At the r2SCAN+D3(BJ) level, V₂Pt₂Se₅Te₃ (P3m1) (no spin) (remark: doubtful: it includes the strain energy of another functional's geometry) shows an energy difference E − EFM (reference initialized as FM) of 414.3 meV per V atom.